Simulation summary

Crystal & Symmetry & Functional & Remark & Result \\
\hline
magnesium indium sulfide & P6$_{3}$mc & rev-vdW-DF2 & - & cell volume V 332.6 Å³; number of atoms in the cell 14; volume per atom 23.76 Å³ \\
KLaTi2O6 & Fm-3m & SevenNet-0 (machine-learned potential) & doubtful: the cells may differ in a second way, such as a distortion that only some of them made, so their differences needn't come from the stated change & volume of the conventional unit cell (Z = 4) 486.7 Å³; volume per atom 12.17 Å³ \\